Ni$_5$GaAl$_2$ (space group Cmmm); DFT (r2SCAN); root mean square Fermi velocity 3.78 10⁵ m/s; intraband plasma frequency for a-axis polarisation 4.39 eV; b-axis plasma frequency 3.61 eV; c-axis plasma frequency 3.88 eV